formula & space group & system & method & remark & result \\
\hline
AuAsO4 & C2/c & cerium substituting for gold, Δμ from equilibrium with the host's decomposition products & r²SCAN with HSE06 band edges & further charges may be stable & formation energy at the VBM for charge state +1 -0.74 eV; formation energy at the VBM for charge state 0 1.53 eV; formation energy at the VBM for charge state -1 4.83 eV; formation energy at the VBM for charge state -2 8.05 eV \\
alpha-quartz SiO2 & - & fluorine–fluorine defect pair (F_O–F_i) & HSE06 & - & total magnetic moment in charge state 0 0 μB; total magnetic moment in charge state -2 0 μB \\
CrTa5Te4 & Cmmm & - & r²SCAN+rVV10 & - & mean atomic volume 22 Å3/atom \\
Rb3YF7 & Cm & - & r2SCAN & - & distance to the convex hull 41 meV/atom; E_coh 4.38 eV atom⁻¹; ρ 3.62 g cm⁻³ \\
Sn2Si3Ge5 & R3m & - & MS2 & doubtful: the gap is so narrow that the bands may be crossed or inverted & calculated band gap 0.1 eV \\
WS2 (0001)/BaSiO3 (001) heterostructure & - & - & r²SCAN+rVV10 with HSE06 band edges & - & valence band step from BaSiO3 to WS2 1.35 eV; conduction band step from BaSiO3 to WS2 -3.61 eV \\
Y2RuGa & P4/mmm & - & r2SCAN & - & Y–Ru nearest-neighbor distance 2.96 Å; Y–Ga nearest-neighbor distance 3.09 Å \\
ordered Hf0.25Ti0.75C(01-18) & R-3m & - & r2SCAN & - & molecular NH3 adsorption energy (DFT, r2SCAN) -0.97 eV \\
Fr3Bi2Cl9 & P-3m1 & - & HSE06 & - & calculated minimum direct band gap 3.87 eV; calculated band gap in the presence of spin-orbit coupling 2.76 eV; calculated minimum direct band gap with spin-orbit coupling 2.89 eV \\
SrFeF5 & Cm & - & r²SCAN+U & - & hole effective mass at 14° from the normal to the ab plane 22 m0 \\
Ce3Ni2Sn7 & Cmmm & - & r2SCAN & - & plasma frequency 2.66 eV; root-mean-square Fermi velocity 3.92 ×10⁵ m/s; ρ_0 × λ 30.9 ×10⁻¹⁶ Ω m²; smallest principal plasma frequency 1.78 eV; maximum plasma energy ħω_p 3.25 eV; product of resistivity and electron mean free path along the most favourable axis 21.8 ×10⁻¹⁶ Ω m² \\
Mn2Co2RhSb2 & P-4m2 & - & r2SCAN & - & ρ 8.63 g cm⁻³; formation energy with respect to competing phases 56 meV/atom; E_coh 4.05 eV atom⁻¹; D(E_F) 0.28 per eV per atom \\
Ag8Pb & I4/mmm & - & r2SCAN & - & VRH shear modulus G 23.11 GPa; VRH-averaged elastic modulus E 63.82 GPa; c11 122.9 GPa; c12 62.33 GPa; c13 80.34 GPa; c33 110.2 GPa \\
film of TiRu (110) on monoclinic Al2O3 (100) & - & - & r²SCAN+rVV10 & this method failed a lab check: work of separation & W_sep 0.95 J m⁻² \\
InSb3Se6 & P2_1/m & - & HSE06 & - & calculated minimum direct band gap 0.67 eV; calculated band gap in the presence of spin-orbit coupling 0.63 eV \\
Ti2Co2PdAl5 & P4/mbm & - & r2SCAN & - & energy width ΔE of the hyperbolic window 0.00 eV; mean imaginary dielectric constant ε₂ due to interband transitions at wavelengths of 800 to 2500 nm 42 \\
zinc-blende Si0.5Ge0.5 & - & arsenic–arsenic defect pair (As_Si–As_Si), ordered alloy & HSE06 & As_Si–As_Si(+2) can rearrange into a lower defect; As_Si–As_Si can rearrange into a lower defect & total magnetic moment in charge state +2 0 μB \\
SnWO4 & P21/c & - & r2SCAN & - & electron density-of-states effective mass 5.7 m0; conduction band effective density of states N_c at 300 K 3.4e+20 cm^-3; energy separation to the next conduction band 0.00 eV; m_h* 1.8 m0; density of states effective mass of holes 4.2 m0; valence band effective density of states N_v at 300 K 2.2e+20 cm^-3 \\
ZrVO4F & C2/m & at 300 kelvin & r2SCAN & - & third-order anharmonic force in classically sampled thermal configurations as a percent of the harmonic force 14; percent of heat-carrying phonon scattering due to four-phonon processes 21; percentage of κ_lat carried by phonon coherences 23 \\
Sr3Hf2TiO9 & P-3m1 & positive charge carriers (holes) & HSE06 + SOC & - & maximum power factor divided by relaxation time at 300 K 32 ×10¹⁰ W/(m K² s); maximum power factor divided by relaxation time at 600 K 61 ×10¹⁰ W/(m K² s); maximum power factor divided by relaxation time at 900 K 79 ×10¹⁰ W/(m K² s) \\
CuGaTeSe & Cc & positive charge carriers (holes) & HSE06 + SOC & - & maximum PF/τ at 300 K with a Seebeck coefficient of at least 100 μV/K in magnitude 5.6 ×10¹⁰ W/(m K² s); maximum PF/τ at 600 K with a Seebeck coefficient of at least 100 μV/K in magnitude 21 ×10¹⁰ W/(m K² s) \\
W4B4Se11S & P-3m1 & - & r²SCAN+rVV10 & - & ρ 7.49 g cm⁻³; formation energy with respect to competing phases 15 meV/atom; E_coh 5.05 eV atom⁻¹ \\
VS & Cmcm & - & r2SCAN & - & V–S nearest-neighbor distance 2.50 Å \\
VIrCoGe & P4mm & - & MACE-MPA-0 (machine-learned potential) & doubtful: the cell is unstable against strain in DFT & c11 128.6 GPa; c12 208.9 GPa; c13 161.2 GPa; c33 322.4 GPa; c44 74.28 GPa \\